DFT results

With HSE06, we obtain for monoclinic AlLa4SbS2 in P2/m a cell volume of 235.3 Å³ and a number of formula units Z of 1.
With PBE, we obtain for monoclinic ordered Ge0.2Si0.8 in C2/m a cell volume (20 atoms) of 422.3 Å³.
With PET-MAD-S 1.6 (machine-learned potential), we obtain for Pd5Pb in C2/m a cell volume of 194.7 Å³, a number of formula units Z of 2 and a volume per atom of 16.23 Å³.
With PBE, we obtain for monoclinic Sb2AsS2 in C2/m a cell volume (Z = 4) of 513.2 Å³ and a volume per atom of 25.66 Å³.
With PBEsol, we obtain for orthorhombic iron monoboride in Cmcm a cell volume of 62.00 Å³, a number of atoms in the cell of 8 and a volume per atom of 7.750 Å³.
Calculations on cubic tantalum(IV) telluride in Pa-3 with r2SCAN+D3(BJ) yield a cell volume (Z = 4) of 317.1 Å³.
Calculations on monoclinic PbCdPt2Ce2 in Cm with PBE yield a cell volume (Z = 2) of 297.1 Å³ and a volume per atom of 24.76 Å³.
Calculations on trigonal ordered Mg0.25Zn0.75S in P3m1 with LDA yield a cell volume of 154.9 Å³, a number of atoms in the cell of 8 and a volume per atom of 19.36 Å³.
With r2SCAN+U, we obtain for tetragonal CoCuK2F6 in P4_2/mcm a cell volume (20 atoms) of 264.0 Å³ and a volume per atom of 13.20 Å³.
Calculations on monoclinic SnIn2Ba2N4 in C2/m with r2SCAN yield a cell volume (144 atoms) of 3236 Å³.
With PBEsol, we obtain for tetragonal Sn2Nb4ZrSi in I4/mcm a cell volume of 581.4 Å³ and a number of formula units Z of 4.
Calculations on trigonal Al3Cu3Pt4 in P3m1 with PBEsol yield a cell volume (10 atoms) of 152.6 Å³ and a volume per atom of 15.26 Å³.
Calculations on Sn4AsSe6 in Cc with r2SCAN+rVV10 yield a cell volume of 1244 Å³ and a number of formula units Z of 4.
With Stillinger-Weber (force field), we obtain for monoclinic ordered Cd0.25Zn0.75Se0.5Te0.5 in Pm a cell volume (8 atoms) of 214.1 Å³ and a volume per atom of 26.77 Å³.
With HSE06, we obtain for tetragonal CuSr5 in P4/mmm a cell volume (Z = 1) of 279.0 Å³.
Calculations on KCo2Se2 in I4/mmm with SevenNet-0 (machine-learned potential) yield a cell volume of 201.9 Å³ and a number of formula units Z of 2.
With r2SCAN+rVV10, we obtain for monoclinic VMn2Br6 in P2/m a cell volume (18 atoms) of 456.1 Å³.
With PBEsol, we obtain for ScTa6Nb2 in P-3m1 a cell volume (Z = 1) of 162.3 Å³.
Calculations on monoclinic tungsten(IV) oxide with PBE yield a cell volume of 136.0 Å³ and a number of atoms in the cell of 12.
Calculations on orthorhombic Al4Au3SrBaAs in Pmm2 with r2SCAN yield a cell volume of 220.3 Å³ and a number of formula units Z of 1.
Calculations on HfWSi in P4/nmm with r2SCAN-L yield a cell volume (6 atoms) of 101.1 Å³.
Calculations on orthorhombic PdAg2F3Br in Amm2 with PBEsol yield a cell volume of 242.5 Å³, a number of atoms in the cell of 14 and a volume per atom of 17.32 Å³.
Calculations on ZrWN in P3m1 with PBE yield a cell volume of 42.44 Å³ and a number of formula units Z of 1.
Calculations on monoclinic VNbSe5 in C2 with PET-OMat-S (machine-learned potential) yield a cell volume of 636.8 Å³, a number of formula units Z of 4 and a volume per atom of 22.74 Å³.